* trigonal OsNiSrO6 (space group P312): r²SCAN+U density 5.87 g/cm³, energy above competing phases 28 meV/atom
* trigonal Ga2ZnPtLi2 (space group P-3m1): r²SCAN density 8.26 g/cm³, energy above competing phases 78 meV/atom, cohesive energy 3.15 eV/atom, states at Fermi level 0.26 per eV per atom
* orthorhombic MoLiCs2Cl6 (space group Imm2): r²SCAN+U+rVV10 density 3.53 g/cm³, energy above competing phases 30 meV/atom
* CeNi4B (space group P6/mmm): r²SCAN density 8.64 g/cm³, cohesive energy 5.22 eV/atom, states at Fermi level 0.78 per eV per atom
* monoclinic Mn2KF7 (space group C2/c): GGA-PBE density 2.96 g/cm³, energy above competing phases 4 meV/atom, cohesive energy 4.24 eV/atom
* Cs3InF6 (space group Fm-3m): r²SCAN density 4.53 g/cm³, cohesive energy 3.93 eV/atom
* rhombohedral Be7GeN6 (space group R-3m): r²SCAN density 3.39 g/cm³, energy above competing phases 72 meV/atom, cohesive energy 5.25 eV/atom
* hexagonal LaTlSe2 (space group P6_3/mmc): r²SCAN+rVV10 density 6.55 g/cm³, energy above competing phases 7 meV/atom, cohesive energy 4.63 eV/atom
* rock-salt HgO: optB86b-vdW density 12.41 g/cm³, energy above competing phases 138 meV/atom, states at Fermi level 0.35 per eV per atom; vs observed: HgO (montroydite, Pnma): density 11.1 g/cm³
* hexagonal PdNaAs (space group P6_3/mmc): r²SCAN density 6.62 g/cm³, cohesive energy 3.05 eV/atom, states at Fermi level 0.42 per eV per atom
* cubic Be4CoCr (space group F-43m): r²SCAN density 4.64 g/cm³, cohesive energy 4.11 eV/atom, states at Fermi level 0.23 per eV per atom
* monoclinic Bi2P4O13 (space group C2/c): r²SCAN density 4.70 g/cm³, energy above competing phases -12 meV/atom, cohesive energy 5.05 eV/atom
* rhombohedral CrBiS3 (space group R3c): r²SCAN+rVV10 density 5.70 g/cm³, energy above competing phases 92 meV/atom, cohesive energy 3.77 eV/atom
* orthorhombic TiBeBa2O5 (space group Imm2): r²SCAN density 5.75 g/cm³, energy above competing phases 119 meV/atom, cohesive energy 6.07 eV/atom
* triclinic SrB8O7N4 (space group P1): r²SCAN density 2.68 g/cm³, cohesive energy 6.71 eV/atom
* AlCr2B2 MAB phase: GGA-PBE density 5.35 g/cm³, energy above competing phases -24 meV/atom, cohesive energy 5.30 eV/atom, states at Fermi level 0.48 per eV per atom